DFT-r2SCAN run on CsPd3Bi4Sb in P6mm, no spin finished: formation enthalpy = -0.3 eV per atom
r2SCAN+rVV10 run on Li2SeO4·H2O in P21 finished: theoretical density = 2.67 g/cc, energy above the convex hull of competing phases = 1 meV/atom, cohesive energy = 3.91 eV per atom; vs experiment: density 2.565 g/cm³